compound & symmetry & case & theory & remark & result \\
\hline
V3Zn6Al2Ga & C2/m & biaxially strained by -2.25% in the (001) plane & SOGGA11 & - & density of electronic states g(E) within roughly 0.4 eV on either side of the Fermi level 0.434 states/eV per atom; strain energy E_s 11.77 meV per atom; average in-plane stress (σ_xx + σ_yy)/2 (tensile > 0) -5.698 GPa \\
AlAsO3 & R-3 & - & HSE06 & - & calculated minimum vertical gap between the valence and conduction bands 5.70 eV; calculated electronic band gap E_g with SOC included 5.11 eV \\
3R-CaGe2 & - & free holes & r2SCAN + SOC & The undoped crystal's own electrons and holes change the coefficient by 10 μV/K or more up to 10²⁰ per cm³ at 300 K, up to 10²⁰ at 600 K and up to 10²⁰ at 900 K, and the second set's often at heavier doping and lower temperature too. Those values, of which some even have their sign reversed, hang on the overlap, and on giving electrons and holes the same relaxation time. r2SCAN can close a real gap & Seebeck coefficient at 600 K and a carrier concentration of 1e+18 cm⁻³ -41 μV/K; Seebeck coefficient at 600 K and a carrier concentration of 1e+19 cm⁻³ -41 μV/K; Seebeck coefficient at 600 K and a carrier concentration of 1e+20 cm⁻³ -38 μV/K; Seebeck coefficient at 600 K and a carrier concentration of 1e+21 cm⁻³ 16 μV/K \\
CaFe4O6 & Cmcm & - & r2SCAN+U & - & bulk/shear modulus ratio 2.36; P-wave velocity V_P 7.18 km s⁻¹; transverse speed of sound 3.74 km s⁻¹; mean sound velocity v_m 4.19 km s⁻¹; Debye temperature θ_D 567 K; minimum lattice thermal conductivity 1.7 W/m-K \\
tetragonal ZnSnP2 (110)/tetragonal ZnGeAs2 (110) heterojunction & - & - & r2SCAN+rVV10 with dielectric-dependent hybrid r2SCAN band edges & not checked against measurements & ΔE_v (ZnSnP2 relative to ZnGeAs2) -0.42 eV; ΔE_c (ZnSnP2 relative to ZnGeAs2) 0.38 eV \\
SrYAuTe3 & P21/m & - & r2SCAN+rVV10 & - & average Sr vibrational frequency ω_av 102 cm⁻¹; average Y vibrational frequency ω_av 132 cm⁻¹; average Au vibrational frequency ω_av 43 cm⁻¹; average Te vibrational frequency ω_av 100 cm⁻¹ \\
Ba2CoZnO2S2 & P3m1 & - & HSE06 & - & calculated energy band gap 2.79 eV \\
ZnAlCrO4 & Imma & - & r2SCAN+U & - & magnetic moment per atom 0.00 μB/atom \\
Sr2Zr7O16 & R-3 & for T = 600 K & r2SCAN & - & lattice component of thermal conductivity (κ_l) 3.3 W/m-K; k_L (no isotope scattering) 3.3 W/m-K; κ_L at 100 nm grain size 2.8 W/m-K; thermal diffusivity α (lattice only) 1.1 mm²/s; constant-volume volumetric heat capacity ρc_v 3.02 MJ/(m³ K); heat-capacity-weighted anharmonic linewidth-to-frequency ratio in percent 5.1 \\
WC-type HfS & P-6m2 & - & r2SCAN & - & abs. cross section per particle volume (small sphere in water, 400–700 nm) 11 μm²/μm³; abs. cross section per particle volume (small sphere in water, 700–1350 nm) 2.9 μm²/μm³ \\
half-Heusler HfIrBi & F-43m & holes & HSE06 + SOC & - & Seebeck coefficient at 900 K and a carrier concentration of 1e+18 cm⁻³ -28 μV/K; Seebeck coefficient at 900 K and a carrier concentration of 1e+19 cm⁻³ 23 μV/K; Seebeck coefficient at 900 K and a carrier concentration of 1e+20 cm⁻³ 198 μV/K; Seebeck coefficient at 900 K and a carrier concentration of 1e+21 cm⁻³ 108 μV/K \\
CrPdP & P-62m & - & r2SCAN & - & unscreened Drude plasma frequency ħω_p 2.49 eV; minimum unscreened plasma energy over polarizations 2.22 eV; energy of the lowest-lying plasmon 18.69 eV; solar absorptivity of the opaque material 50 %; visible light transmission (VLT) through a 10 nm film 24 %; width of the hyperbolic frequency range 0.00 eV \\
IrTe2S6 & C2/m & - & r2SCAN+rVV10 & - & minimum Ir–S interatomic distance 2.34 Å; minimum Te–S interatomic distance 2.52 Å \\
Ba4PdTi2O10 & Cmce & - & r2SCAN shifted to the HSE06 gap & - & long-wavelength refractive index 2.14; electronic dielectric constant 4.57; optical constant n at 589 nm 2.21; birefringence in the long-wavelength limit 0.093; optical birefringence at 589 nm 0.107; Abbe number (ν_d) 21 \\
MgCoGa & Imma & - & PBEsol & - & incompressibility 113 GPa \\
Mn2Pb & P-62m & - & r2SCAN & doubtful: it includes the strain energy of another functional's geometry & heat of formation 0.34 eV/atom \\
SnGeO3 & R-3 & - & HSE06 & - & calculated energy band gap 3.57 eV \\
cubic CoCr2O4 (100)/rhombohedral CuRhO2 (01-12) heterojunction & - & - & r2SCAN+rVV10 with HSE06 band edges & - & ΔE_v (CoCr2O4 relative to CuRhO2) -0.59 eV; ΔE_c (CoCr2O4 relative to CuRhO2) 0.97 eV \\
Th6PSe3S2 & C2/m & - & r2SCAN+rVV10 & - & total DOS at the Fermi energy calculated with SOC 0.60 per eV per atom \\
CsAgCl3 & I4/mmm & electron carriers & r2SCAN + SOC & The undoped crystal's own electrons and holes change the coefficient by 10 μV/K or more up to 10²¹ per cm³ at 300 K, up to 10²¹ at 600 K and up to 10²¹ at 900 K, and the second set's often at heavier doping and lower temperature too. Those values hang on the overlap, and on giving electrons and holes the same relaxation time. r2SCAN can close a real gap. HSE06 gives these bands no gap & Seebeck coefficient at 300 K and a carrier concentration of 1e+18 cm⁻³ -9 μV/K; Seebeck coefficient at 300 K and a carrier concentration of 1e+19 cm⁻³ -9 μV/K; Seebeck coefficient at 300 K and a carrier concentration of 1e+20 cm⁻³ -9 μV/K; Seebeck coefficient at 300 K and a carrier concentration of 1e+21 cm⁻³ -12 μV/K \\
PbBi6O4(PO4)4 & P-1 & (001) surface, against: InP & HSE06, as a correction to r2SCAN & about 0.9 eV less on a face of like energy & surface ionization energy I from DFT-HSE06 7.27 eV; depth of the HSE06 conduction band minimum below the vacuum level 2.57 eV \\
BaCd(SO4)2 & C2/m & - & r2SCAN shifted to the HSE06 gap & - & long-wavelength refractive index 1.62; electronic dielectric constant 2.61; optical constant n at 589 nm 1.63; birefringence in the long-wavelength limit 0.037; optical birefringence at 589 nm 0.039; Abbe number (ν_d) 73 \\
Zr2Co3Al & P63/mmc & - & r2SCAN & - & logarithmic volume derivative of the magnetic moment 5.46; bulk modulus 124 GPa \\
LuWO4Cl & P-1 & neutral chlorine vacancy, calculated in a cell of 42 atoms & PBEsol & - & cell spin magnetic moment 1 Bohr magnetons; largest local magnetic moment (spin contribution) 0.108 Bohr magnetons \\
rhombohedral LiPb (10-11) on top of hexagonal Mg (0001) & - & - & r2SCAN+rVV10 & - & interface separation energy 1.14 J m⁻²; shortest film–substrate distance 2.91 Å; contact potential V_c 0.188 eV \\
Mg4Sc3Si8O24 & P2 & - & r2SCAN & - & bulk modulus 111 GPa \\
Ti2V4As3N3 & C2/c & - & r2SCAN & - & magnetic moment per atom 0.00 μB/atom \\
Y2Rh3GaSi4 & P-4m2 & - & r2SCAN & - & minimum Rh–Si interatomic distance 2.34 Å; minimum Ga–Si interatomic distance 2.50 Å; minimum Y–Si interatomic distance 3.09 Å \\
Ca5Au2Ge & I4/mcm & - & r2SCAN & - & unscreened Drude plasma frequency ħω_p 1.94 eV; energy of the lowest-lying plasmon 10.70 eV; negative of the ratio of the real to the imaginary part of the permittivity at 633 nm 0.18; solar absorptivity of the opaque material 45 %; visible light transmission (VLT) through a 10 nm film 35 %; width of the hyperbolic frequency range 0.00 eV \\
Sc2Ga & P63/mmc & - & r2SCAN & - & elastic constant C11 139 GPa; elastic constant C12 74.2 GPa; elastic constant C13 32.9 GPa; elastic constant C33 145 GPa; elastic constant C44 58.1 GPa \\
Bi6O8F & R-3 & - & r2SCAN & - & L* value 44; CIE 1976 a* coordinate -5; b* coordinate in CIELAB colour space -3; colour coordinate C* (CIELAB) 6 \\
SrY3V4O16 & P-4m2 & - & r2SCAN & - & calculated band gap in the semiconducting spin channel 3.61 eV \\